Simulation summary

According to r²SCAN, Ti2AlB2 [P4/mbm] has a Re(ε) at 633 nm of 7.7 and an ε_2 at 633 nm of 23. According to r²SCAN, SrCa2MgAg4 [R-3m] has a Re(ε) at 633 nm of -12 and an ε_2 at 633 nm of 10. At the r²SCAN level, Sc6GaSe3S2 [C2/m] shows a Re(ε) at 633 nm of -1.3 and an ε_2 at 633 nm of 9.0. According to r²SCAN, NiIr3Sb8 [P2/m] has a Re(ε) at 633 nm of 12 and an ε_2 at 633 nm of 16. According to r²SCAN, Zr10GeSb6 [P-31m] has a Re(ε) at 633 nm of -0.24 and an ε_2 at 633 nm of 18. According to r²SCAN, Mo3Cr3Si2 [R32] has a Re(ε) at 633 nm of 4.3 and an ε_2 at 633 nm of 39. According to r²SCAN, CrRu3Ga2 [P4/mmm] has a Re(ε) at 633 nm of 0.99 and an ε_2 at 633 nm of 27. According to r²SCAN, Pt2GaGe [Pmmn] has a Re(ε) at 633 nm of -9.3 and an ε_2 at 633 nm of 14.